First-principles data

K3Eu(PO4)2 (P21/m, #11)
functional: DFT (r2SCAN)
phonon free energy F_ph(50 K): 74 meV per atom
phonon free energy F_ph(100 K): 72 meV per atom
phonon free energy F_ph(200 K): 60 meV per atom
phonon free energy F_ph(298 K): 40 meV per atom
phonon free energy F_ph(600 K): -53 meV per atom
phonon free energy F_ph(1000 K): -231 meV per atom